We ran PBE+U on KNaCoO2 (Cccm) and found that its net moment per formula unit is 0.00 μB.
We ran DFT (r2SCAN) on RaHfS₃ (I4/mcm) and found that its net moment per formula unit is 0.00 μB.
When zinc-blende SiC is calculated with hybrid DFT (HSE06), the net moment per formula unit is 0.00 μB.
When Mn₅Cu (Cmmm) is calculated with PBEsol+SOC, the net moment per formula unit is 0.00 μB.
We ran r2SCAN+U on Be₂FeAl₃O₈ (P2₁/m) and found that its net moment per formula unit is 0.00 μB.
We ran DFT (r2SCAN) on Cs₂Na₂SnSi₁₁As₁₀P₂ (Pm) and found that its net moment per formula unit is 0.00 μB.
When CuBe2AlSe4 (Pmn21) is calculated with DFT (r2SCAN), the net moment per formula unit is 0.00 μB.
When Hf₂IrN₂ (I4/mmm) is calculated with DFT (PBEsol), the net moment per formula unit is 0.00 μB.
We ran r2SCAN+rVV10 on NaBi₃S₅ (C2/m) and found that its net moment per formula unit is 0.00 μB.
We ran DFT (r2SCAN) on Hf4Ta8Sb3As (Cm) and found that its net moment per formula unit is 0.00 μB.
We ran DFT (r2SCAN) on ScTi₇Fe₈ (Pm-3m) and found that its net moment per formula unit is 0.00 μB.
We ran optB86b-vdW on CaSeO2 (P3) and found that its net moment per formula unit is 0.00 μB.
When Li₈GdCu (P4/mmm) is calculated with DFT (r2SCAN), the net moment per formula unit is 0.00 μB.
When LiMnP₂O₇ (P2₁) is calculated with DFT (r2SCAN), the net moment per formula unit is 4.00 μB.
We ran DFT (PBEsol) on TaFeNi2 (Amm2) (remark: another spin order may be lower) and found that its net moment per formula unit is 0.83 μB.
We ran r2SCANh on MnInF3 (P213) and found that its net moment per formula unit is 0.00 μB.
When Pt2Ge3 (P-4c2) is calculated with DFT (r2SCAN), the net moment per formula unit is 0.00 μB.
When CoNb4Te4 (Pbam) is calculated with r2SCAN+rVV10, the net moment per formula unit is 0.00 μB.
We ran DFT (r2SCAN) on Ta₄Os₄Ir₄Zn₃Al (P-43m) and found that its net moment per formula unit is 0.00 μB.
When Sc₅Zr₂Ta₃Os₁₀ (C2/m) is calculated with DFT (r2SCAN), the net moment per formula unit is 0.00 μB.
We ran r2SCAN+U on Pu₇PBr₁₂ (R-3) and found that its net moment per formula unit is 41.0 μB.
When GdNi2B2C (I4/mmm) is calculated with DFT (LDA), the net moment per formula unit is 6.95 μB.
When TiVO₄(NO₃) (P6₃mc) is calculated with r2SCAN+rVV10, the net moment per formula unit is 0.00 μB.
We ran DFT (r2SCAN) on Hf2Ti2C3 (R-3m) (remark: the magnetic order is undecided) and found that its net moment per formula unit is 0.26 μB.